Calculated properties

Task: estimate the DFT (r2SCAN) result for C9GdHf16N36V (Cm) (remark: the magnetic order is undecided).
Answer: largest atomic moment 6.82 μB, magnetisation 0.10 T and lead of parallel spins over the best other order 0.0 meV per magnetic atom